Calculated properties

RhCo5Ir3 (Imm2) was studied in MACE-MPA-0 (machine-learned potential), where its unit cell volume equals 228.4 Å³, its number of atoms in the cell equals 18 and its volume per atom equals 12.69 Å³.

rhombohedral C₅MoNb₂Zr₂ (R3̄m) was studied in PET-OMat-S (machine-learned potential), where its unit cell volume (hexagonal axes) equals 354.6 Å³ and its number of formula units Z equals 3.